Computed values

Compound  Theory  Remark  κ_min (Cahill-Pohl, 300 K) [W/m·K]  Cahill–Pohl κ_min in the high-temperature limit [W/m·K]  vL [km/s]  vT [km/s]
non-crystalline Ge31Se32Te37  r2SCAN+rVV10  a learned potential made the glass; its conductivities tend to be high  0.25  0.26  2.24  1.22
non-crystalline Al0.68Si0.32O1.66  r2SCAN+rVV10  a learned potential made the glass  1.3  1.6  7.21  4.03
non-crystalline Ta0.6Nb0.33Zr0.07O2.465  r2SCAN+rVV10  a learned potential made the glass  0.77  0.83  4.16  2.33
non-crystalline Hf0.74Al0.19Si0.07O1.905  r2SCAN+rVV10  a learned potential made the glass  0.99  1.1  5.14  2.67
non-crystalline Sn0.71Ga0.16Zn0.13O1.79  r2SCAN+rVV10  a learned potential made the glass  0.95  1.1  5.06  2.64
non-crystalline Bi0.66Pb0.34O1.33  r2SCAN+rVV10  a learned potential made the glass; the cells have voids  0.34  0.35  2.21  1.20
amorphous C59H20Si11O10 at 2.711 g/cm³  r2SCAN+rVV10  a learned potential made the glass; the glass is under strong stress  1.9  3.5  11.2  6.43
amorphous Zn44Ge30W20In6 oxide  r2SCAN+rVV10  a learned potential made the glass  0.75  0.81  4.02  2.09